According to r2SCAN+rVV10, a C₃₀H₁₀O₂N₁₀S₁₂(0 0 1) slab in No. 2 has a surface energy per unit area of 0.15 J/m^2.
According to LDA, a Na₂CN₂(1 0 0) slab in No. 12 (film 9.5 angstroms in thickness) (remark: doubtful: it includes the strain energy of another functional's geometry) has a surface energy per unit area of 0.72 J/m^2.
According to r2SCAN, the (100) surface of CsB5O8 in P21/c (ending in O over O and BO) has a surface energy per unit area of 0.25 J/m^2.
At the HSE06 level, a UMoC₂(0 0 1) slab in No. 62 (film 5.5 angstroms in thickness) (remark: doubtful: it includes the strain energy of another functional's geometry) shows a surface energy per unit area of 3.25 J/m^2.